Computed values

Formula, Space group, Theory, Result, lab value
Hf2Pd3Au4, "C2/m, No. 12", r²SCAN, energy above hull 5 meV/atom; cohesive energy 4.93 eV/atom; states at Fermi level 0.29 per eV per atom; unenhanced Sommerfeld coefficient 6.12 mJ/(mol K²); density 15.97 g/cm³; formation energy with spin-orbit coupling -0.647 eV/atom, -
BaNi2As2, C2/c, r²SCAN, energy above hull 15 meV/atom; cohesive energy 4.15 eV/atom; states at Fermi level 0.69 per eV per atom; unenhanced Sommerfeld coefficient 8.15 mJ/(mol K²); density 6.73 g/cm³, -
BaPt4Ge, "C2/m, No. 12", r²SCAN, energy above hull 101 meV/atom; cohesive energy 5.36 eV/atom; states at Fermi level 0.33 per eV per atom; unenhanced Sommerfeld coefficient 4.68 mJ/(mol K²); density 13.62 g/cm³; formation energy with spin-orbit coupling -0.548 eV/atom, -
Y4PS, C2/m, r2SCAN+rVV10, energy above hull 67 meV/atom; cohesive energy 5.38 eV/atom; states at Fermi level 0.58 per eV per atom; unenhanced Sommerfeld coefficient 8.22 mJ/(mol K²); density 4.34 g/cm³, -
Mo2GaC, "R3m, No. 160", r²SCAN, energy above hull 50 meV/atom; cohesive energy 5.55 eV/atom; states at Fermi level 0.45 per eV per atom; unenhanced Sommerfeld coefficient 4.24 mJ/(mol K²); density 8.64 g/cm³, Mo2GaC (P63/mmc): density = 8.79 g/cm³ (theoretical density from lattice parameters)
Zr3RuCu2, "P-3m1, No. 164", r²SCAN, energy above hull 38 meV/atom; cohesive energy 5.50 eV/atom; states at Fermi level 0.75 per eV per atom; unenhanced Sommerfeld coefficient 10.68 mJ/(mol K²); density 8.02 g/cm³, -
La3RhCu, "P21/c, No. 14", r²SCAN, energy above hull 34 meV/atom; cohesive energy 4.63 eV/atom; states at Fermi level 0.82 per eV per atom; unenhanced Sommerfeld coefficient 9.70 mJ/(mol K²); density 6.93 g/cm³, -
CoVTe2, "P21/c, No. 14", r2SCAN+rVV10, energy above hull 99 meV/atom; cohesive energy 4.04 eV/atom; states at Fermi level 0.25 per eV per atom; unenhanced Sommerfeld coefficient 2.32 mJ/(mol K²); density 6.68 g/cm³; formation energy with spin-orbit coupling -0.304 eV/atom, -
Hf2Ni3Zn, "P4mm, No. 99", r²SCAN, energy above hull 72 meV/atom; cohesive energy 5.09 eV/atom; states at Fermi level 0.40 per eV per atom; unenhanced Sommerfeld coefficient 5.64 mJ/(mol K²); density 11.42 g/cm³; formation energy with spin-orbit coupling -0.404 eV/atom, -
YCu9Si2, "I41/amd, No. 141", r²SCAN, energy above hull 41 meV/atom; cohesive energy 4.27 eV/atom; states at Fermi level 0.51 per eV per atom; unenhanced Sommerfeld coefficient 14.4 mJ/(mol K²); density 7.58 g/cm³, -
Ca5Ir2Bi, "I4/mcm, No. 140", r²SCAN, energy above hull 3 meV/atom; cohesive energy 3.98 eV/atom; states at Fermi level 0.40 per eV per atom; unenhanced Sommerfeld coefficient 7.60 mJ/(mol K²); density 5.95 g/cm³; formation energy with spin-orbit coupling -0.581 eV/atom, -
Cu5SnGe, "P4/mmm, No. 123", r²SCAN, energy above hull 81 meV/atom; cohesive energy 3.72 eV/atom; states at Fermi level 0.28 per eV per atom; unenhanced Sommerfeld coefficient 4.55 mJ/(mol K²); density 8.41 g/cm³; formation energy with spin-orbit coupling 0.082 eV/atom, -